AgInSe2 (space group R-3m)
functional: DFT (r2SCAN)
unit cell volume (hexagonal axes): 270.7 Å³
number of formula units Z: 3
volume per atom: 22.56 Å³

Ca2ScO3 (space group Immm)
functional: MACE-MPA-0 (machine-learned potential)
unit cell volume (Z = 2): 162.0 Å³
volume per atom: 13.50 Å³

RaSnWO6 (space group P312)
functional: DFT (r2SCAN)
unit cell volume (Z = 1): 147.1 Å³

antiperovskite Ba3SnO (space group Pm-3m)
functional: BEEF-vdW
unit cell volume: 167.1 Å³
number of formula units Z: 1

Ni4SiGe3 (space group I4mm)
functional: DFT-PBE
unit cell volume: 208.0 Å³
number of formula units Z: 2
volume per atom: 13.00 Å³

ZrNbC (space group P2/m)
functional: DFT (LDA)
unit cell volume: 89.79 Å³
number of atoms in the cell: 6
volume per atom: 14.96 Å³

PdNi3GeSi3 (space group Pm)
functional: PET-OMAD-S (machine-learned potential)
unit cell volume (Z = 1): 102.9 Å³

Ni2Sb2Se5 (space group P6_3/mmc)
functional: r2SCAN+rVV10
unit cell volume (18 atoms): 396.4 Å³

Ba2SrMgSi2O8 (space group P-3m1)
functional: DFT (r2SCAN)
unit cell volume: 194.0 Å³
number of formula units Z: 1
volume per atom: 13.86 Å³

CuCd(SeO3)2 (space group P2_1/c)
functional: hybrid DFT (HSE06)
unit cell volume (40 atoms): 598.0 Å³

WMoRu5Ir (space group C2)
functional: DFT-PBEsol
unit cell volume: 666.4 Å³
number of formula units Z: 6

KNa5O3 (space group P2_1/m)
functional: DFT-PBE
unit cell volume: 297.5 Å³
number of formula units Z: 2

KZn2BO3Br2 (space group R32)
functional: hybrid DFT (HSE06)
unit cell volume (hexagonal axes, 27 atoms): 618.5 Å³

Mn2Al5 (space group Cmcm)
functional: DFT (r2SCAN)
unit cell volume (28 atoms): 410.5 Å³

CeMnInCl6 (space group P-31c)
functional: r2SCAN+U+rVV10
unit cell volume (Z = 2): 544.7 Å³

La3YMn2O8 (space group P4mm)
functional: PBE+U
unit cell volume (14 atoms): 205.9 Å³

Li2B2STe2Se (space group C2)
functional: DFT (r2SCAN)
unit cell volume: 312.2 Å³
number of atoms in the cell: 16
volume per atom: 19.51 Å³

W2TeSe3 (space group P3m1)
functional: r2SCAN+rVV10
unit cell volume: 130.9 Å³
number of formula units Z: 1

TaWCr2P4 (space group Amm2)
functional: AM05
unit cell volume: 213.3 Å³
number of atoms in the cell: 16

Cs4AuCl3 (space group Pm-3m)
functional: r2SCAN+SOC
unit cell volume (8 atoms): 352.2 Å³

CsNaZrO3 (space group I4mm)
functional: DFT (r2SCAN)
unit cell volume: 201.5 Å³
number of atoms in the cell: 12

ScAuTe2 (space group R-3m)
functional: PET-MAD-S 1.6 (machine-learned potential)
unit cell volume (hexagonal axes, Z = 3): 311.1 Å³
volume per atom: 25.92 Å³

NbIr (space group Pnma)
functional: DFT-PBEsol
unit cell volume: 252.6 Å³
number of formula units Z: 8

KLiInI3 (space group P21/m)
functional: r2SCAN+rVV10
unit cell volume: 493.8 Å³
number of formula units Z: 2

Cs2CdSe2O6 (space group R-3m)
functional: DFT-PBEsol
unit cell volume (hexagonal axes, Z = 3): 608.4 Å³

Ni2In3Sn (space group Fmm2)
functional: PET-OMat-S (machine-learned potential)
unit cell volume (Z = 4): 454.4 Å³
volume per atom: 18.93 Å³

Y2ZnGe (space group C2/m)
functional: vdW-DF3-opt1
unit cell volume (Z = 2): 172.3 Å³

CrMg3 (space group I4/mmm)
functional: PET-OMat-S (machine-learned potential)
unit cell volume (16 atoms): 326.2 Å³

zinc-blende CdTe (space group F-43m)
functional: hybrid DFT (HSE06)
unit cell volume (8 atoms): 282.7 Å³

Sb2GeS (space group I-42d)
functional: BEEF-vdW
unit cell volume: 498.5 Å³
number of formula units Z: 4

LiAuSe2 (space group C2/c)
functional: PBE+D4
unit cell volume (16 atoms): 324.2 Å³
volume per atom: 20.26 Å³

WNi3 (space group Pmmn)
functional: DFT (r2SCAN)
unit cell volume: 92.56 Å³
number of formula units Z: 2